Simulation summary

[SevenNet-l3i5 (machine-learned potential)] α-GeTe: cell volume (hexagonal axes, 6 atoms) = 170.6 Å³
[r²SCAN] Ag₂Y₂SeS₃ in Cm, #8: cell volume V = 361.0 Å³, number of formula units Z = 2
[rVV10] CsCl-type NH₄Cl in P-43m, #215: unit cell volume = 55.37 Å³, number of atoms in the cell = 6
[MACE-MPA-0 (machine-learned potential)] Sr3NiAg in C2/m: cell volume (Z = 4) = 710.9 Å³
[HSE06] ScInO3 in P63/mmc: unit cell volume (10 atoms) = 128.7 Å³
[GGA-PBEsol] SrAl2ZrO6 in R32: unit-cell volume (hexagonal axes, 30 atoms) = 305.0 Å³
[r²SCANh] CrIn₅Lu₆O₁₈ in Cm, #8: cell volume V (60 atoms) = 791.4 Å³
[GGA-PBE] SnO₂ in P3₂21, #154: cell volume (Z = 3) = 157.5 Å³, volume per atom = 17.50 Å³
[MS-B86bl] ZnCd₃O₄ in P-43m, #215: unit cell volume = 125.3 Å³, number of formula units Z = 1
[r²SCAN] GaHf₄C₂ in P6₃/mmc, #194: volume of the conventional unit cell = 227.5 Å³, number of formula units Z = 2
[MACE-MPA-0 (machine-learned potential)] U₃HfN₄ in Pm-3m, #221: conventional cell volume = 110.2 Å³, number of formula units Z = 1
[r²SCAN+rVV10] MnNa₃O₄ in Pmn2₁, #31: cell volume V = 229.1 Å³, number of atoms in the cell = 16